{"formula": "indium(III) telluride (In2Te3)", "sg": "Imm2, orthorhombic", "case": "based on the r²SCAN-rVV10 crystal structure", "xc": "LC-ωPBE", "theoretical band gap [eV]": 5.30, "experimental value": "In2Te3 (F-43m): band gap = 1.0 eV (298 K)"}
{"formula": "Gd3Mg3CuIn2", "sg": "P-62m", "xc": "DFT-r2SCAN", "states at the Fermi level [per eV per atom]": 0.47}
{"formula": "Cr3Th4N8", "sg": "I4/mmm", "case": "(105) surface", "xc": "DFT-PBEsol", "surface energy [J/m²]": 1.77}
{"formula": "TiW2NbO8", "sg": "Pmmm, orthorhombic", "case": "neutral V_W center (site 1 of 2), 36-atom supercell, referenced to the pure elements", "xc": "PET-MAD-S 1.6 (machine-learned potential)", "formation energy [eV]": 0.12}
{"formula": "2H-niobium disulfide", "sg": "P6_3/mmc, hexagonal", "case": "ε_[1-100] = -0.75%, uniaxial", "xc": "r²SCAN+D3(BJ)", "mean transverse strain [%]": 0.190}
{"formula": "lithium niobate-type zinc metagermanate", "case": "(11-20) surface, O-terminated, with O and O beneath, from the bulk band edges", "xc": "DFT-r2SCAN", "surface ionization energy [eV]": 8.22}
{"formula": "C17H17N3", "sg": "P-1", "xc": "r²SCAN+rVV10", "electron effective mass [electron masses]": 2.30}
{"formula": "B20-type rhodium germanide", "xc": "r²SCAN+SOC", "remark": "The undoped crystal's own electrons and holes change the coefficient by 10 μV/K or more up to 10²¹ per cm³ at 300 K, up to 10²¹ at 600 K and up to 10²¹ at 900 K, and the second set's often at heavier doping and lower temperature too. Those values hang on the overlap, and on giving electrons and holes the same relaxation time. HSE06 gives these bands no gap", "undoped conductivity over relaxation time (300 K) [×10¹⁸ per Ω m s]": 55, "undoped conductivity over relaxation time (600 K) [×10¹⁸ per Ω m s]": 60, "undoped conductivity over relaxation time (900 K) [×10¹⁸ per Ω m s]": 67}